Simulation summary

crystal, symmetry, case, theory, remark, result
strontium orthogermanate (Sr₂GeO₄), "Pna2₁, #33", -, HSE06, -, calculated band-gap energy 5.5 eV
AlRh₂Zr, "Fm-3m, #225", -, r2SCAN, -, CIE L* 66; CIELAB red-green coordinate a* 14; CIELAB b* -8; colour coordinate C* (CIELAB) 16
Y2VRu3, P63/mmc, -, r2SCAN, -, Vzz at the Ru nucleus 13.1 ×10²¹ V/m²; electric field gradient asymmetry η at the ruthenium nucleus 0.06; modulus of the ruthenium nuclear quadrupole coupling e²Qq/h 146 MHz; maximum ruthenium nuclear quadrupole resonance (NQR) frequency 43.7 MHz
CaCrO₄ (100) [I4₁/amd] on top of HfS₂ (0001) [P-3m1], -, -, r2SCAN+rVV10, -, interface separation energy 0.28 J/m²; minimum atom–atom distance between film and substrate 2.96 Å; interfacial dipole 0.24 eV
Mg4SnSe6, Cc, "Mg vacancy, site 4a at 0.15 0.38 0.48", r2SCAN+rVV10 with HSE06 band edges, further charges may be stable, "zero-phonon line for electron capture in charge state -1 1.25 eV; Franck–Condon relaxation energy on electron trapping by the -1 charge state 0.91 eV; average phonon energy ⟨ħω⟩ for electron trapping at a defect of charge -1 22 meV; HR factor S, lower limit (e⁻ capture, charge state -1) 41.6; classical NMP barrier (e⁻ capture, initial charge state -1) 0.03 eV"
AgBaF₄, "I4/mcm, #140", -, r2SCAN, -, max. phonon frequency 476 cm⁻¹; highest LO phonon frequency at Γ 470 cm⁻¹; mean vibrational frequency 200 cm⁻¹; Debye characteristic temperature from the first moment of the phonon spectrum 383 K; max. phononic bandgap width 34 cm⁻¹; vibrational zero-point energy 37.1 meV/atom
CrMn₂Na₂O₆, "C2, #5", -, r2SCAN+U, -, Vzz at the Cr nucleus -1.21 ×10²¹ V/m²; electric field gradient asymmetry η at the chromium nucleus 0.99; modulus of the chromium nuclear quadrupole coupling e²Qq/h 4.37 MHz; maximum chromium nuclear quadrupole resonance (NQR) frequency 2.51 MHz
FeIn₂O₈Te, "Cmmm, #65", -, r2SCAN+U, -, Vzz at the Te nucleus 3.59 ×10²¹ V/m²; electric field gradient asymmetry η at the tellurium nucleus 0.60
BaCaMo2N2, P-4m2, -, r2SCAN, -, room-temperature resistivity 24 μΩ cm
ZrTe (11-20) [P-6m2] on top of LiGa (111) [Fd-3m], -, -, r2SCAN+rVV10, -, interface separation energy 1.17 J/m²; minimum atom–atom distance between film and substrate 2.61 Å; ΔΦ (ZrTe relative to LiGa) 0.569 eV
InSiTe, "R-3m, #166", n-type carriers, HSE06 + spin-orbit coupling, -, S at carrier concentration 1e+20 cm⁻³ and T = 900 K -229 μV/K; S at carrier concentration 1e+21 cm⁻³ and T = 900 K -97 μV/K
Ba₂GaIr₂Zn₃, "Cm, #8", -, r2SCAN, -, real part of the dielectric function at 633 nm -6.2; ε2 at 633 nm 16
SbSe₃V, "Pnma, #62", 300 K, r2SCAN+rVV10, -, third-order force as a percentage of the second-order force for classical thermal displacements 17; four-phonon share of heat-carrying phonon scattering in per cent 11; tunnelling contribution as a percentage of thermal conductivity 3
Al₂Cu₅Fe, "P4/mmm, #123", -, r2SCAN, -, magnetization 0.31 T; electron spin polarisation at εF -15 %
Ga₄NiPdSc₂, "Amm2, #38", -, r2SCAN, -, real part of the dielectric function at 633 nm -0.93; ε2 at 633 nm 20
Ga₂SSe₂, "Cc, #9", n-type carriers, r2SCAN + spin-orbit coupling, -, S at carrier concentration 1e+18 cm⁻³ and T = 900 K -462 μV/K; S at carrier concentration 1e+19 cm⁻³ and T = 900 K -270 μV/K; S at carrier concentration 1e+20 cm⁻³ and T = 900 K -124 μV/K
Hf₄SiSn, "P4/mcc, #124", -, r2SCAN, -, real part of the dielectric function at 633 nm 3.3; ε2 at 633 nm 18
zircon-type scandium arsenate, "I4₁/amd, #141", n-type carriers, r2SCAN + spin-orbit coupling, -, S at carrier concentration 1e+18 cm⁻³ and T = 600 K -533 μV/K; S at carrier concentration 1e+19 cm⁻³ and T = 600 K -338 μV/K; S at carrier concentration 1e+20 cm⁻³ and T = 600 K -171 μV/K; S at carrier concentration 1e+21 cm⁻³ and T = 600 K -80 μV/K
Ba₄InO₈Sb, "Cmmm, #65", -, r2SCAN, -, root-mean-square displacement of Ba along one axis at 298 K 0.084 Å; root-mean-square displacement of In along one axis at 298 K 0.063 Å; root-mean-square displacement of Sb along one axis at 298 K 0.058 Å; root-mean-square displacement of O along one axis at 298 K 0.100 Å
ReSSe, "P3m1, #156", -, r2SCAN+D3(BJ), -, wavenumber of the lowest-lying optical phonon at the Brillouin zone centre (negative if imaginary) 17.33 cm⁻¹
Br₂Cl₂CuTl₂, "I4/mmm, #139", +2% isotropic strain within the (110) plane, PBEsol, -, average DOS within approximately ±0.2 eV of the Fermi level 0.476 states/eV per atom; E_strained − E_unstrained 3.358 meV/atom; direction-averaged in-plane stress σip (positive for tension) 1.054 GPa
Au₃Al on an a-Al₂O₃ substrate, -, -, r2SCAN with HSE06 band edges, a learned potential made the glass; doubtful, Schottky barrier to the valence band 4.022 eV
CrFeSb, "F-43m, #216", -, r2SCAN, -, chromium 3d density of states at the Fermi energy per eV per chromium atom 0.52; iron 3d density of states at the Fermi energy per eV per iron atom 1.00; antimony 5s density of states at the Fermi energy per eV per antimony atom 0.015; antimony 5p density of states at the Fermi energy per eV per antimony atom 0.17
ScC, Immm, -, "the learned potential PET-MAD, at its own relaxed structure and not DFT's", -, "MLIP-relaxed volume 13.01 Å^3/atom; E_f (MLIP energies, MLIP-relaxed geometries) -0.614 eV atom⁻¹; machine-learned force field energy above the hull of competing phases at MLFF-optimised geometries 25 meV/atom"
Ba2Pd3Al9, C2/c, -, r2SCAN, -, DOS(EF) 0.22 per eV per atom
Ga₄NP₂Sb, "P3m1, #156", +1% axial strain in the [1-100] direction, PBEsol, -, wavenumber of the lowest-lying optical phonon at the Brillouin zone centre (negative if imaginary) 41.81 cm⁻¹
HfO₆SnSr₂, "P2₁/c, #14", n-type carriers, HSE06 + spin-orbit coupling, -, maximum PF/τ at 300 K with a Seebeck coefficient of at least 100 μV/K in magnitude 2.7 ×10¹⁰ W/(m K² s); maximum PF/τ at 600 K with a Seebeck coefficient of at least 100 μV/K in magnitude 14 ×10¹⁰ W/(m K² s)
Pb₆S₅, "C2/m, #12", -, r2SCAN+rVV10, -, ΔEf -0.5 eV atom⁻¹
Ga₂S₂Se, "Cc, #9", -3% isotropic strain within the (001) plane, r2SCAN, -, wavenumber of the lowest-lying optical phonon at the Brillouin zone centre (negative if imaginary) 65.15 cm⁻¹
ISeY, "Pmmn, #59", "ε_biax = -3% in the (001) plane, all other strains zero", HSE06+D3, -, wavenumber of the lowest-lying optical phonon at the Brillouin zone centre (negative if imaginary) 39.22 cm⁻¹
CsIrS₂, "R-3m, #166", -, r2SCAN, -, shortest Ir–S bond length 2.43 Å; shortest Cs–S bond length 3.37 Å
Y₃Zn₂, "P4/mmm, #123", -, r2SCAN, -, mean imaginary dielectric constant ε₂ due to interband transitions at wavelengths of 800 to 2500 nm 27